Computed values

r2SCAN predicts that an excess electron self-trapped as a small polaron in O₂Sc (space group No. 12) has a trapping energy of 2.11 eV, a level below conduction band of 3.75 eV, a distortion energy of 1.64 eV and a hopping barrier of 0.90 eV.
r2SCAN predicts that an excess electron self-trapped as a small polaron in stannite-type Cu₂GeHgS₄ (remark: no self-trapped carrier was found) has a trapping energy of 0.00 eV.
r2SCAN gives a self-trapped hole in Sr4O(SeO3)Se2 (space group Pm) a trapping energy of 0.35 eV, a level above valence band of 1.18 eV and a distortion energy of 0.83 eV.
r2SCAN predicts that an excess electron self-trapped as a small polaron in CuInMg₂S₄ (space group No. 121) (remark: no self-trapped carrier was found) has a trapping energy of 0.00 eV.
r2SCAN gives a self-trapped hole in Ag3BO3 (space group R-3c) (remark: no self-trapped carrier was found) a trapping energy of 0.00 eV.
r2SCAN gives a small hole polaron in Bi₁₄O₃₆Se₅ (space group No. 5) a trapping energy of 0.50 eV, a level above valence band of 1.24 eV and a distortion energy of 0.74 eV.
r2SCAN predicts that a self-trapped electron in ZnGaAlO4 (space group Imma) (remark: no self-trapped carrier was found) has a trapping energy of 0.00 eV.
r²SCAN+rVV10 predicts that an excess electron self-trapped as a small polaron in I₄Na₂Pb (space group No. 65) has a trapping energy of 0.51 eV, a level below conduction band of 1.69 eV, a distortion energy of 1.18 eV and a hopping barrier of 0.21 eV.
r²SCAN+rVV10 predicts that a small hole polaron in C₆H₇N₃O₃ (space group No. 19) has a trapping energy of 0.30 eV, a level above valence band of 1.13 eV, a distortion energy of 0.83 eV and a hopping barrier of 0.18 eV.
r2SCAN predicts that a small hole polaron in GaInO₄Zn (space group No. 160) has a trapping energy of 0.25 eV, a level above valence band of 0.98 eV and a distortion energy of 0.73 eV.
r2SCAN gives an excess electron self-trapped as a small polaron in Ba₂C₂F₃O₆Y (space group No. 60) a trapping energy of 1.87 eV, a level below conduction band of 4.50 eV, a distortion energy of 2.63 eV and a hopping barrier of 1.03 eV.
r2SCAN predicts that a small hole polaron in AlInO₃ (space group No. 194) has a trapping energy of 0.68 eV, a level above valence band of 1.80 eV, a distortion energy of 1.12 eV and a hopping barrier of 0.36 eV.
r2SCAN gives an excess electron self-trapped as a small polaron in In₂O₆Te (space group No. 150) (remark: no self-trapped carrier was found) a trapping energy of 0.00 eV.
r²SCAN+rVV10 predicts that a self-trapped electron in Ag2SnSeS2 (space group Cmc21) (remark: no self-trapped carrier was found) has a trapping energy of 0.00 eV.
r2SCAN gives a small hole polaron in CaF₅In (space group No. 15) a trapping energy of 1.83 eV, a level above valence band of 4.11 eV, a distortion energy of 2.28 eV and a hopping barrier of 0.28 eV.